DFT results

Ti3MoCo2Si3 (space group #38), +1% biaxial strain in the (001) plane
functional: DFT-r2SCAN
longest center-to-vertex distance in the Co coordination polyhedron: 2.393 angstrom
lattice strain perpendicular to the (001) planes: -0.697 %